| Compound | Space group | Theory | ΔH_f [eV per atom] |
|---|---|---|---|
| CaLa2Bi2 | Pnma | r2SCAN | -0.99 |
| CaNi2SiP | P4/nmm, #129 | r2SCAN | -0.82 |
| Ca47FeSn16O16 | Cm, #8 | r2SCAN | -1.76 |
| MgAg2Ga4 | Imm2, #44 | r2SCAN | 0.06 |